When Ca₅BiO₅ (No. 123) is calculated with DFT-r2SCAN, the least plasma energy over polarisations is 0.19 eV, the ratio of the second-greatest to the greatest of the three principal plasma energies is 1, the share of sunlight that a flat surface absorbs is 39 %, the transmittance of daylight through a film 10 nm thick is 97 %, the plasmonic quality −ε1/ε2 at 633 nm is 1.46 and the reflectance at 633 nm is 68 %. When NaIn3As2S2 (P-4m2) is calculated with BEEF-vdW (remark: doubtful: the result may have an error that comes from the set-up or the analysis), the bulk modulus is 39 GPa. When ZrTiSnC (No. 186) is calculated with DFT-r2SCAN, the volume is 16.5 Å³ per atom. We ran DFT-r2SCAN on KSr₂IO₆ (No. 14) (remark: has imaginary modes) and found that its most imaginary phonon frequency is -63 cm-1, its highest phonon frequency is 728 cm-1 and its highest longitudinal phonon frequency at gamma is 728 cm-1. When cubic Rb₂Te(111) on hexagonal Ba₄Ta₂O₉(0001) is calculated with r2SCAN+rVV10, the work of separation is 0.817 J/m², the shortest distance across is 2.64 Å and the interface dipole is -0.0328 eV. When Mn2Co3Al (Cmmm) (+1.5% biaxial strain in the (100) plane) is calculated with DFT-PBEsol (remark: without LO-TO splitting), the highest zone-center phonon is 384 cm⁻¹. When Ga₅As₃Se₃ (No. 25) is calculated with HSE06, on the structure from r2SCAN+rVV10, the electronic permittivity in HSE06 is 8.43. We ran DFT-r2SCAN on ScZnGe₂ (No. 139) and found that its shear modulus is 47.1 GPa, its Young's modulus is 120 GPa, its Poisson ratio is 0.27, its density is 6.16 g/cm³, its hydrostatic bulk modulus is 85.9 GPa and its universal anisotropy index is 0.37. When TaVW₂ (No. 44) is calculated with MACE-MPA-0 (machine-learned potential), the shear modulus (Hill average) is 101.8 GPa, the Young's modulus (Hill average) is 273.3 GPa, the Poisson's ratio (Hill average) is 0.343, the longitudinal speed of sound in a polycrystal is 5.231 km/s, the transverse speed of sound in a polycrystal is 2.560 km/s and the elastic Debye temperature is 339.5 K. We ran PBEsol+DMFT on VRu2Si (Fm-3m) (at 5 GPa) (remark: not the ground state) and found that its largest lasting moment of a d shell in the paramagnet is 0.705 μB, its largest instantaneous moment of a d shell is 1.906 μB and its mass enhancement of the quasiparticles is 1.675. When ZnBeS₂ (No. 115) (bands: hse06, direction: fastest, kelvin: 300, field: 100, length: 50) is calculated with ensemble Monte Carlo (on r2SCAN's valleys corrected by HSE06), the electron mobility along the field by Monte Carlo is 240 cm²/(V s). When tetragonal YNbO4 (I41/a) is calculated with DFT-PBEsol, the lowest optical phonon at the zone centre (negative if imaginary) is 102.1 cm⁻¹, the mean electronic relative permittivity is 4.863, the long-wavelength refractive index (mean over directions) is 2.205 and the birefringence (extraordinary less ordinary index) is -0.065. When ordered Mg₀.₅Cd₀.₅GeP₂ (No. 82) (T = 600 K) is calculated with DFT-r2SCAN, the cubic forces at classical thermal displacements percent of harmonic is 24, the four phonon percent of heat carrying phonons scattering is 16 and the tunnelling percent of conductivity is 2. We ran r2SCAN+rVV10 on CaLa₃Y₃Se₈ (No. 166) and found that its states at the Fermi level per eV per atom of its element (Ca 3d) is 0.074, its states at the Fermi level per eV per atom of its element (La 5d) is 0.53, its states at the Fermi level per eV per atom of its element (La 4f) is 0.14, its states at the Fermi level per eV per atom of its element (Y 4d) is 0.45 and its states at the Fermi level per eV per atom of its element (Se 4p) is 0.042. When LaMg₃N₃ (No. 187) is calculated with DFT-r2SCAN, the density is 4.51 g/cm³, the energy above competing phases is 257 meV/atom and the cohesive energy is 4.19 eV/atom. We ran DFT-r2SCAN on HfPd₃In₂ (No. 65) and found that its formation energy is -0.66 eV per atom.